DFT results

According to r²SCAN, YbMg$_2$Cu$_9$ in P6$_3$/mmc has an absorption cross section per unit volume of a small sphere in water from 400 to 700 nm of 23 μm²/μm³ and an absorption cross section per unit volume of a small sphere in water from 700 to 1350 nm of 1.9 μm²/μm³.